Simulation summary

With r2SCAN+rVV10, we obtain for BaSr2SbN (space group No. 123) a field gradient Vzz (N) of -1.82 ×10²¹ V/m², a field gradient's asymmetry (N) of 0.00, a quadrupole coupling size (N) of 0.898 MHz and a highest NQR line (N) of 0.674 MHz.
Calculations on Nb6Mo5Rh (space group No. 71) with r²SCAN yield a volume of 17 Å³/atom.